At the r2SCAN level, Ni$_{2}$Ga$_{2}$Al (#164) shows an energy above the hull (EAH) of 0.0 meV per atom, a cohesive energy of 4.22 eV atom⁻¹, a DOS(E$_{F}$) of 0.25 per eV per atom, a Sommerfeld constant without mass enhancement of 2.90 mJ/(mol K²) and a density of 6.98 g/cm^3. According to r2SCAN, Ca$_{3}$In$_{2}$ (#136) has an energy above the hull (EAH) of 16 meV per atom, a cohesive energy of 2.71 eV atom⁻¹, a DOS(E$_{F}$) of 0.58 per eV per atom, a Sommerfeld constant without mass enhancement of 6.85 mJ/(mol K²) and a density of 3.72 g/cm^3. According to r2SCAN, CaLa$_{3}$Au$_{4}$ (#139) has an energy above the hull (EAH) of 45 meV per atom, a cohesive energy of 4.29 eV atom⁻¹, a DOS(E$_{F}$) of 0.71 per eV per atom, a Sommerfeld constant without mass enhancement of 13.36 mJ/(mol K²), a density of 9.90 g/cm^3 and a DFT+SOC formation energy of -0.862 eV atom⁻¹. At the r2SCAN level, SrAg$_{2}$Ga$_{3}$ (#63) shows an energy above the hull (EAH) of 85 meV per atom, a cohesive energy of 2.95 eV atom⁻¹, a DOS(E$_{F}$) of 0.21 per eV per atom, a Sommerfeld constant without mass enhancement of 3.00 mJ/(mol K²) and a density of 6.77 g/cm^3. According to r2SCAN, HfPtZn11 (C2/m) has an energy above the hull (EAH) of 39 meV per atom, a cohesive energy of 2.38 eV atom⁻¹, a DOS(E$_{F}$) of 0.26 per eV per atom, a Sommerfeld constant without mass enhancement of 8.1 mJ/(mol K²), a density of 9.51 g/cm^3 and a DFT+SOC formation energy of -0.205 eV atom⁻¹. According to r2SCAN+rVV10, ZrI2Br (Cmcm) has an energy above the hull (EAH) of 6 meV per atom, a cohesive energy of 3.86 eV atom⁻¹, a DOS(E$_{F}$) of 0.14 per eV per atom, a Sommerfeld constant without mass enhancement of 1.28 mJ/(mol K²), a density of 4.91 g/cm^3 and a DFT+SOC formation energy of -1.252 eV atom⁻¹. At the r2SCAN level, ordered Hf$_{0.5}$Ti$_{0.5}$Ir (#63) shows an energy above the hull (EAH) of 87 meV per atom, a cohesive energy of 7.26 eV atom⁻¹, a DOS(E$_{F}$) of 0.60 per eV per atom, a Sommerfeld constant without mass enhancement of 2.82 mJ/(mol K²), a density of 15.58 g/cm^3 and a DFT+SOC formation energy of -0.931 eV atom⁻¹. According to r2SCAN+rVV10, Ag$_{3}$Ge$_{4}$Te$_{8}$ (#12) has an energy above the hull (EAH) of 52 meV per atom, a cohesive energy of 3.06 eV atom⁻¹, a DOS(E$_{F}$) of 0.46 per eV per atom, a Sommerfeld constant without mass enhancement of 16.4 mJ/(mol K²), a density of 6.99 g/cm^3 and a DFT+SOC formation energy of -0.010 eV atom⁻¹. At the r2SCAN level, Ti12AgIn3 (P4/mmm) shows an energy above the hull (EAH) of 32 meV per atom, a cohesive energy of 4.27 eV atom⁻¹, a DOS(E$_{F}$) of 0.59 per eV per atom, a Sommerfeld constant without mass enhancement of 22.1 mJ/(mol K²) and a density of 5.81 g/cm^3. According to r2SCAN, Ba2RhPd3As4 (P-4m2) has an energy above the hull (EAH) of 58 meV per atom, a cohesive energy of 4.14 eV atom⁻¹, a DOS(E$_{F}$) of 0.57 per eV per atom, a Sommerfeld constant without mass enhancement of 13.4 mJ/(mol K²) and a density of 7.88 g/cm^3. At the r2SCAN level, Zr$_{5}$Al$_{11}$ (#99) shows an energy above the hull (EAH) of 81 meV per atom, a cohesive energy of 4.75 eV atom⁻¹, a DOS(E$_{F}$) of 0.32 per eV per atom, a Sommerfeld constant without mass enhancement of 12.0 mJ/(mol K²) and a density of 4.41 g/cm^3. At the r2SCAN+rVV10 level, La2InSb (Cmcm) shows an energy above the hull (EAH) of 37 meV per atom, a cohesive energy of 4.53 eV atom⁻¹, a DOS(E$_{F}$) of 0.45 per eV per atom, a Sommerfeld constant without mass enhancement of 4.24 mJ/(mol K²), a density of 6.24 g/cm^3 and a DFT+SOC formation energy of -1.061 eV atom⁻¹. At the r2SCAN level, Sr$_{2}$Au$_{7}$Zn (#115) shows an energy above the hull (EAH) of 77 meV per atom, a cohesive energy of 3.40 eV atom⁻¹, a DOS(E$_{F}$) of 0.48 per eV per atom, a Sommerfeld constant without mass enhancement of 11.3 mJ/(mol K²), a density of 12.09 g/cm^3 and a DFT+SOC formation energy of -0.499 eV atom⁻¹. At the r2SCAN level, CaRu$_{2}$GeN (#63) shows an energy above the hull (EAH) of 0.0 meV per atom, a cohesive energy of 5.21 eV atom⁻¹, a DOS(E$_{F}$) of 0.51 per eV per atom, a Sommerfeld constant without mass enhancement of 6.00 mJ/(mol K²) and a density of 7.08 g/cm^3. At the r2SCAN level, ScHf$_{3}$Ir$_{12}$ (#123) shows an energy above the hull (EAH) of 6 meV per atom, a cohesive energy of 7.58 eV atom⁻¹, a DOS(E$_{F}$) of 0.84 per eV per atom, a Sommerfeld constant without mass enhancement of 31.8 mJ/(mol K²), a density of 19.65 g/cm^3 and a DFT+SOC formation energy of -0.792 eV atom⁻¹. According to r2SCAN, TaCrFe₄ (P3̄m1) has an energy above the hull (EAH) of 124 meV per atom, a cohesive energy of 4.94 eV atom⁻¹, a DOS(E$_{F}$) of 0.81 per eV per atom, a Sommerfeld constant without mass enhancement of 11.52 mJ/(mol K²), a density of 9.57 g/cm^3 and a DFT+SOC formation energy of 0.078 eV atom⁻¹. According to r2SCAN, Pd12Cu6Sb (R-3) has an energy above the hull (EAH) of 32 meV per atom, a cohesive energy of 4.10 eV atom⁻¹, a DOS(E$_{F}$) of 0.59 per eV per atom, a Sommerfeld constant without mass enhancement of 26.6 mJ/(mol K²), a density of 10.95 g/cm^3 and a DFT+SOC formation energy of -0.145 eV atom⁻¹. According to r2SCAN+U, MnAl$_{2}$AsO$_{8}$ (#65) has an energy above the hull (EAH) of 67 meV per atom, a DOS(E$_{F}$) of 0.26 per eV per atom, a Sommerfeld constant without mass enhancement of 7.3 mJ/(mol K²) and a density of 4.76 g/cm^3. At the r2SCAN level, NiAgZn$_{2}$ (#123) shows an energy above the hull (EAH) of 31 meV per atom, a cohesive energy of 2.75 eV atom⁻¹, a DOS(E$_{F}$) of 0.33 per eV per atom, a Sommerfeld constant without mass enhancement of 3.12 mJ/(mol K²) and a density of 9.09 g/cm^3. According to r2SCAN, Hf$_{5}$Mn$_{4}$Ag (#123) has an energy above the hull (EAH) of 126 meV per atom, a cohesive energy of 4.78 eV atom⁻¹, a DOS(E$_{F}$) of 0.71 per eV per atom, a Sommerfeld constant without mass enhancement of 16.7 mJ/(mol K²), a density of 11.65 g/cm^3 and a DFT+SOC formation energy of -0.030 eV atom⁻¹. At the r2SCAN level, Ni$_{2}$IrPdSi$_{2}$ (#99) shows an energy above the hull (EAH) of 18 meV per atom, a cohesive energy of 5.57 eV atom⁻¹, a DOS(E$_{F}$) of 0.33 per eV per atom, a Sommerfeld constant without mass enhancement of 4.74 mJ/(mol K²), a density of 10.59 g/cm^3 and a DFT+SOC formation energy of -0.586 eV atom⁻¹. At the r2SCAN level, NbFeRuIr (#47) shows an energy above the hull (EAH) of 67 meV per atom, a cohesive energy of 6.44 eV atom⁻¹, a DOS(E$_{F}$) of 0.58 per eV per atom, a Sommerfeld constant without mass enhancement of 5.48 mJ/(mol K²), a density of 12.79 g/cm^3 and a DFT+SOC formation energy of -0.306 eV atom⁻¹. According to r2SCAN, SrMg (#12) has an energy above the hull (EAH) of 65 meV per atom, a cohesive energy of 1.77 eV atom⁻¹, a DOS(E$_{F}$) of 0.71 per eV per atom, a Sommerfeld constant without mass enhancement of 3.34 mJ/(mol K²) and a density of 2.51 g/cm^3. At the r2SCAN level, ZrCu$_{8}$In$_{3}$ (#160) shows an energy above the hull (EAH) of 0.0 meV per atom, a cohesive energy of 3.79 eV atom⁻¹, a DOS(E$_{F}$) of 0.27 per eV per atom, a Sommerfeld constant without mass enhancement of 7.6 mJ/(mol K²) and a density of 8.94 g/cm^3. According to r2SCAN, HgZnF$_{5}$ (#15) has an energy above the hull (EAH) of 37 meV per atom, a cohesive energy of 2.70 eV atom⁻¹, a DOS(E$_{F}$) of 0.36 per eV per atom, a Sommerfeld constant without mass enhancement of 5.95 mJ/(mol K²), a density of 6.07 g/cm^3 and a DFT+SOC formation energy of -1.803 eV atom⁻¹. According to r2SCAN+rVV10, TiNbTe$_{4}$ (#10) has an energy above the hull (EAH) of 35 meV per atom, a cohesive energy of 4.27 eV atom⁻¹, a DOS(E$_{F}$) of 0.57 per eV per atom, a Sommerfeld constant without mass enhancement of 8.10 mJ/(mol K²), a density of 6.46 g/cm^3 and a DFT+SOC formation energy of -0.649 eV atom⁻¹. According to r2SCAN+U+rVV10, Mn$_{3}$I$_{7}$Br (#156) has an energy above the hull (EAH) of 96 meV per atom, a DOS(E$_{F}$) of 0.78 per eV per atom, a Sommerfeld constant without mass enhancement of 20.1 mJ/(mol K²), a density of 5.13 g/cm^3 and a DFT+SOC formation energy of -0.657 eV atom⁻¹. According to r2SCAN, Cu$_{3}$Ag (#123) has an energy above the hull (EAH) of 80 meV per atom, a cohesive energy of 3.56 eV atom⁻¹, a DOS(E$_{F}$) of 0.28 per eV per atom, a Sommerfeld constant without mass enhancement of 2.64 mJ/(mol K²) and a density of 9.58 g/cm^3. According to r2SCAN, Ca$_{2}$PtZn$_{3}$Ga$_{4}$ (#115) has an energy above the hull (EAH) of 50 meV per atom, a cohesive energy of 3.07 eV atom⁻¹, a DOS(E$_{F}$) of 0.39 per eV per atom, a Sommerfeld constant without mass enhancement of 9.1 mJ/(mol K²), a density of 6.65 g/cm^3 and a DFT+SOC formation energy of -0.503 eV atom⁻¹. According to r2SCAN+rVV10, Sr$_{2}$CaInO (#123) has an energy above the hull (EAH) of 43 meV per atom, a cohesive energy of 3.85 eV atom⁻¹, a DOS(E$_{F}$) of 0.41 per eV per atom, a Sommerfeld constant without mass enhancement of 4.85 mJ/(mol K²) and a density of 4.40 g/cm^3. At the r2SCAN level, HfNiIrZn (#119) shows an energy above the hull (EAH) of 48 meV per atom, a cohesive energy of 5.52 eV atom⁻¹, a DOS(E$_{F}$) of 0.29 per eV per atom, a Sommerfeld constant without mass enhancement of 2.76 mJ/(mol K²), a density of 14.06 g/cm^3 and a DFT+SOC formation energy of -0.616 eV atom⁻¹. At the r2SCAN level, Y2Pt4Ga3 (Cmce) shows an energy above the hull (EAH) of 6 meV per atom, a cohesive energy of 5.49 eV atom⁻¹, a DOS(E$_{F}$) of 0.45 per eV per atom, a Sommerfeld constant without mass enhancement of 9.54 mJ/(mol K²), a density of 12.1 g/cm^3 and a DFT+SOC formation energy of -1.081 eV atom⁻¹.